DFT results

crystal & space group & method & volume-normalized absorption cross section of a small nanosphere in water (400–700 nm) [μm²/μm³] & volume-normalized absorption cross section of a small nanosphere in water (700–1350 nm) [μm²/μm³] \\
\hline
Sc2PtS & Cmcm & DFT (r2SCAN) & 16 & 12 \\
Sc₂Si & P4/nmm & DFT (r2SCAN) & 16 & 4.5 \\
FeRhPdPt & I-4m2 & DFT (r2SCAN) & 10 & 3.1 \\
MoRh₄Ir & Cmmm & DFT (r2SCAN) & 6.4 & 1.8 \\
Zr2CuAl8 & P4/mmm & DFT (r2SCAN) & 13 & 5.0 \\
CaCuP & P6₃/mmc & DFT (r2SCAN) & 8.8 & 0.05 \\
ZrNb₂C₃ & Immm & DFT (r2SCAN) & 15 & 9.7 \\
Sc₂ZrZn & P4/mmm & DFT (r2SCAN) & 18 & 6.6 \\
Pd₄Pt₅Al₄ & I4/m & DFT (r2SCAN) & 19 & 4.3 \\
Ba2PdGe2 & C2/m & DFT (r2SCAN) & 20 & 7.2 \\
Ni₃IrB₂ & C2/m & DFT (r2SCAN) & 17 & 5.2 \\
MgRh₂Bi₄ & R3̄m & r2SCAN+rVV10 & 16 & 4.1 \\
Zr₃CP & Cmcm & DFT (r2SCAN) & 16 & 5.1 \\
WCrAl & P3m1 & DFT (r2SCAN) & 9.1 & 2.3 \\
HfNb₂Ga & Cmcm & DFT (r2SCAN) & 15 & 4.3 \\
TaFeNiAl & F4̄3m & DFT (r2SCAN) & 8.9 & 3.0 \\
NbPdAu & I4mm & DFT (r2SCAN) & 17 & 3.5 \\
Cs₂AuZnO & P2₁/m & r2SCAN+rVV10 & 15 & 12 \\
GaAlBi₂ & R3m & r2SCAN+rVV10 & 9.2 & 2.9 \\
HfCuZn11 & C2/m & DFT (r2SCAN) & 10 & 4.6 \\
NiRh₂S₂ & Ibam & DFT (r2SCAN) & 12 & 3.0 \\
Zr₆MoSb₂ & P6̄2m & DFT (r2SCAN) & 14 & 4.7 \\
Sc2Pd6Ga & R-3m & DFT (r2SCAN) & 13 & 4.9 \\
Rh3ZnC & Pm-3m & DFT (r2SCAN) & 14 & 3.6 \\
Cu₃Zn₂Al & Cmmm & DFT (r2SCAN) & 16 & 3.9 \\
Ca₂ZnGa & Fm3̄m & DFT (r2SCAN) & 24 & 7.6 \\
filled skutterudite YFe₄P₁₂ & - & DFT (r2SCAN) & 5.3 & 0.86 \\
Y₈P₃OS₄ & R3̄m & DFT (r2SCAN) & 27 & 16 \\
Y₂Ir₂Cu & Immm & DFT (r2SCAN) & 14 & 6.6 \\
TaNb₄Si₃ & I4/mcm & DFT (r2SCAN) & 12 & 4.3 \\
DyMgAg & P6̄2m & DFT (r2SCAN) & 24 & 5.4 \\
NbCo2Ir & P4/mmm & DFT (r2SCAN) & 6.5 & 2.3 \\